C2MoSi (space group No. 186) / PET-OMAD-S (machine-learned potential) / average volume per atom: 11.4 Å³ per atom
AsGa2P (space group No. 115) / DFT-PBE / average volume per atom: 22.6 Å³ per atom